Computed values

* Na2BiNi2V3O12 in I41/acd, #142, temperature: 300: r2SCAN+U four-phonon contribution to the total scattering rate of heat-carrying phonons at 300 K (BTE, r2SCAN+U) 16.0 %, MFP above which phonons contribute half of κL at 300 K from the Boltzmann transport equation with r²SCAN+U 7.9 nm
* Cu3MgV4O14 in P1, #1: r2SCAN+U+rVV10 four-phonon contribution to the total scattering rate of heat-carrying phonons at 300 K (BTE, r2SCAN+U) 37.0 %, MFP above which phonons contribute half of κL at 300 K from the Boltzmann transport equation with r²SCAN+U 1.0 nm